First-principles data

C34H24N6O10Zn2 (space group P-1)
functional: r2SCAN
r2SCAN gap without the coupling: 2.76 eV